Calculated properties

Task: estimate the r2SCAN+D3(BJ) result for a neutral Br interstitial in CsI2Br [Pnma] (32-atom cell, from the pure elements) (remark: doubtful: the cell, or its vacuum, may be too small for this result).
Answer: energy of formation 0.21 eV

Task: estimate the OFR2 result for a neutral magnesium vacancy (V_Mg) (site 1 of 3) in Mg3TaIr4 [P4/mmm] (32 atoms per supercell, pure elements as reference) (remark: doubtful: it includes the strain energy of another functional's geometry).
Answer: energy of formation 3.74 eV

Task: estimate the HSE06 hybrid DFT result for a neutral Pb interstitial in Pb6SSe3Te2 [C2/m] (36-atom cell, from the pure elements) (remark: doubtful).
Answer: energy of formation 2.24 eV

Q: What does HSE06 hybrid DFT give for a neutral aluminum vacancy (V_Al) (next to 6 Al, 6 Ni and 2 Pt) in PtNi3Al4 [I4/mmm] (32 atoms per supercell, pure elements as reference) (remark: doubtful: it includes the strain energy of another functional's geometry)?
A: The energy of formation is 2.52 eV.

Task: estimate the r2SCAN meta-GGA result for a neutral Cu vacancy in Cu3VSe4 [Pmn21] (Cu-rich).
Answer: energy of formation 0.49 eV

Q: What does r2SCAN meta-GGA give for a neutral gallium vacancy (V_Ga) in Zr3GaO [Cmcm] (30 atoms per supercell, pure elements as reference)?
A: The energy of formation is 3.08 eV.

Task: estimate the r2SCAN+rVV10 result for a neutral lanthanum vacancy (V_La) in KLa5Se8 [I-4] (La-rich conditions).
Answer: energy of formation 7.85 eV

Q: What does PET-OMat-S (machine-learned potential) give for a neutral native phosphorus interstitial (P_i) in In4Ga3P2As5 [R3m] (42 atoms per supercell, pure elements as reference)?
A: The energy of formation is 1.70 eV.

Q: What does PET-OMat-S (machine-learned potential) give for a neutral Mo vacancy in HfMoSi4 [P4/mmm] (24-atom cell, from the pure elements)?
A: The energy of formation is 4.00 eV.

Q: What does r2SCAN meta-GGA give for a neutral Ir vacancy (next to 4 Fe and 8 Ir) in FeIr2 [C2/c] (48-atom cell, Fe-rich)?
A: The energy of formation is 1.65 eV.

Q: What does r2SCAN+U give for a neutral titanium vacancy (V_Ti) in K2TiCl4 [C2/c] (Ti-rich conditions)?
A: The energy of formation is 1.03 eV.

Q: What does r2SCAN meta-GGA give for a neutral F vacancy in orthorhombic BaF2 [Pnma] (site 4c at 0.47 0.25 0.83, F-rich)?
A: The energy of formation is 6.62 eV.